DFT results

r2SCAN, harmonic run on Zr2Nb2C3As (P63/mmc) finished: ratio of the frequencies just above and just below the lowest phonon gap in r2SCAN (1 for a gapless spectrum) = 1.51, ZPVE (r²SCAN) = 59.3 meV per atom, vibrational entropy S_vib at 298 K (r2SCAN) = 164.0 J/(mol K)
r2SCAN+rVV10 run on Ga0.39In0.39Zn0.22O1.39 glass (remark: a learned potential made the glass) finished: phonon entropy S_ph (T = 300 K) = 2.60 k_B per atom, phonon zero-point energy = 63.8 meV per atom
PBEsol+DMFT run on tetragonal AlTiMg2 (P4/mmm, #123) finished: γ = 7.232 mJ/(mol K²)
DFT (r2SCAN) run on tetragonal Mo5W2Nb (I4/mmm, #139) finished: ΔE_hull = 4 meV per atom, E_coh = 6.37 eV per atom, total DOS at the Fermi energy = 0.48 per eV per atom, bare electronic specific heat coefficient γ = 9.04 mJ/(mol K²), density ρ = 12.23 g cm⁻³, ΔH_f (incl. SOC) = -0.048 eV per atom